DFT results

1. CaYAl3O7 [Cmm2, No. 35]: r2SCAN electrons per atom (filled shells, Y 4d) 1.1, band centre from the valence band top (filled shells, Y 4d) -2.20 eV, electrons per atom (filled shells, Al 3p) 0.7, band centre from the valence band top (filled shells, Al 3p) -2.94 eV, electrons per atom (filled shells, O 2p) 5.2, band centre from the valence band top (filled shells, O 2p) -1.86 eV
2. Ti5RuPd4 [P4/mmm, No. 123]: r2SCAN states at the Fermi level per eV per atom of its element (Ti 3d) 1.06, states at the Fermi level per eV per atom of its element (Ru 4d) 0.21, states at the Fermi level per eV per atom of its element (Pd 4d) 0.32
3. BaAgP [P6_3/mmc, No. 194]: r2SCAN + spin-orbit coupling (remark: The undoped crystal's own electrons and holes change the coefficient by 10 μV/K or more up to 10¹⁸ per cm³ at 600 K and up to 10¹⁹ at 900 K, and the second set's often at heavier doping and lower temperature too. Those values hang on the gap, and on giving electrons and holes the same relaxation time. r2SCAN usually makes a gap too narrow. HSE06 gives these bands a gap of 0.74 eV) undoped conductivity over relaxation time (a, 300 K) 0.0013 ×10¹⁸ per Ω m s, undoped conductivity over relaxation time (a, 600 K) 0.20 ×10¹⁸ per Ω m s, undoped conductivity over relaxation time (a, 900 K) 1.4 ×10¹⁸ per Ω m s, undoped conductivity over relaxation time (c, 300 K) 0.00035 ×10¹⁸ per Ω m s, undoped conductivity over relaxation time (c, 600 K) 0.045 ×10¹⁸ per Ω m s, undoped conductivity over relaxation time (c, 900 K) 0.28 ×10¹⁸ per Ω m s
4. Ti6In2S [P-62m, No. 189]: r2SCAN electrons per atom (filled shells, S 3p) 4.5, band centre from the Fermi level (filled shells, S 3p) -6.38 eV
5. La2Rh4Sn3Sb [P-4m2, No. 115]: r2SCAN mean Bader charge (La) 1.61 e, mean Bader charge (Rh) -0.97 e, mean Bader charge (Sn) 0.22 e, mean Bader charge (Sb) 0.00 e
6. TaSe2 (tantalum diselenide) [C2/m, No. 12]: r2SCAN+rVV10 field gradient Vzz (Ta) -31.0 ×10²¹ V/m², field gradient's asymmetry (Ta) 0.58, quadrupole coupling size (Ta) 2374 MHz, highest NQR line (Ta) 491 MHz
7. Nb3VS6 [P6322], (0001) surface: r2SCAN surface energy 0.96 J/m²
8. MgGa2Al3 [C2/m]: r2SCAN field gradient Vzz (Mg) 0.07 ×10²¹ V/m², field gradient's asymmetry (Mg) 0.65, quadrupole coupling size (Mg) 0.335 MHz, highest NQR line (Mg) 0.094 MHz
9. Cu6ZnGa [P-6m2, No. 187], neutral H interstitial, periodic cell with 24 atoms: AM05 density of states within about 0.4 eV of the Fermi level 0.284 states/eV per atom
10. LaCeCu2Sn2 [P-6m2, No. 187]: HSE06 (remark: doubtful) volume 24.9 Å³ per atom
11. Si2N2O (disilicon dinitride oxide) [Cmc2_1, No. 36], complex formed by a N vacancy and C replacing N: PBE0 (remark: C_N–v_N(+1) can rearrange into a lower defect; C_N–v_N(0) can rearrange into a lower defect; C_N–v_N can rearrange into a lower defect) transition level above valence band (+1/0) 1.95 eV
12. AlSiTe [R-3m, No. 166], n-type carriers: HSE06 + spin-orbit coupling highest power factor over relaxation time (with a coefficient of at least 100 microvolt per K, 300 K) 18 ×10¹⁰ W/(m K² s)